First-principles data

HgMg₂Te₃ in Cc
functional: r²SCAN+rVV10
D_calc: 5.17 g/cc
formation energy with respect to competing phases: 12 meV atom⁻¹
crystal binding energy relative to isolated atoms: 2.69 eV atom⁻¹

2H delafossite AlCuO₂
functional: r²SCAN+U+rVV10
D_calc: 5.18 g/cc
formation energy with respect to competing phases: -20 meV atom⁻¹
lab value: AlCuO2 (rhombohedral, R-3m): density 5.104 g/cm³ (X-ray)

ZrGe₇ in Imma
functional: DFT-r2SCAN
D_calc: 5.62 g/cc
formation energy with respect to competing phases: 155 meV atom⁻¹
crystal binding energy relative to isolated atoms: 4.19 eV atom⁻¹
total DOS at the Fermi energy: 0.31 per eV per atom

RbSiTe₂ in I4/mcm
functional: DFT-r2SCAN
D_calc: 4.482 g/cc
nearest-neighbor distance averaged over all atoms: 2.881 Å
a-axis lattice constant: 8.863 Å
unit-cell parameter c: 6.957 Å
average Si-site bond length (4 nearest neighbors): 2.682 Å

BiHg₃Cs in Cmcm
functional: r²SCAN+rVV10
D_calc: 9.52 g/cc
formation energy with respect to competing phases: 10 meV atom⁻¹
crystal binding energy relative to isolated atoms: 1.34 eV atom⁻¹
total DOS at the Fermi energy: 0.34 per eV per atom

glassy 68B₂O₃·17Na₂O·15P₂O₅
functional: r²SCAN+rVV10
remark: a learned potential made the glass
material density: 2.21 g/cc

melt-quenched amorphous Fe₆₈Co₂₂B₁₀
functional: DFT-r2SCAN
remark: a learned potential made the glass; some cells are partly ordered
material density: 7.73 g/cc

ZrBaSeS₂ in Pnma
functional: r²SCAN+rVV10
D_calc: 4.77 g/cc
formation energy with respect to competing phases: 16 meV atom⁻¹
crystal binding energy relative to isolated atoms: 5.48 eV atom⁻¹

KFe12Sn3Sb3 in P-62m
functional: DFT-r2SCAN
D_calc: 6.90 g/cc
formation energy with respect to competing phases: 129 meV atom⁻¹
crystal binding energy relative to isolated atoms: 3.86 eV atom⁻¹
total DOS at the Fermi energy: 0.42 per eV per atom

AuRb₄I₂Cl in Cmmm
functional: DFT-HSE06
D_calc: 3.656 g/cc
nearest-neighbor distance averaged over all atoms: 3.554 Å

glassy 42.9Ta₂O₅·57.1BaO
functional: r²SCAN+rVV10
remark: a learned potential made the glass
material density: 6.72 g/cc

monoclinic Bi₅O₇I
functional: r²SCAN+rVV10
D_calc: 8.76 g/cc

HfAg₂F₈ in P3̄m1
functional: DFT-r2SCAN
remark: elastically unstable
D_calc: 5.51 g/cc

In₂CsSb₂ in P3̄m1
functional: r²SCAN+rVV10
D_calc: 5.36 g/cc
formation energy with respect to competing phases: 40 meV atom⁻¹
crystal binding energy relative to isolated atoms: 2.70 eV atom⁻¹
total DOS at the Fermi energy: 0.26 per eV per atom

Hf8InGa3C4 in Imm2
functional: DFT-r2SCAN
D_calc: 11.31 g/cc
nearest-neighbor distance averaged over all atoms: 2.438 Å
a-axis lattice constant: 3.284 Å
b-axis length: 28.32 Å
unit-cell parameter c: 5.682 Å
average distance between Ga and its 12 nearest neighbours: 3.123 Å

La₅Se₂S₅ in C2/m
functional: DFT-PBEsol
D_calc: 5.25 g/cc
formation energy with respect to competing phases: 53 meV atom⁻¹
total DOS at the Fermi energy: 0.15 per eV per atom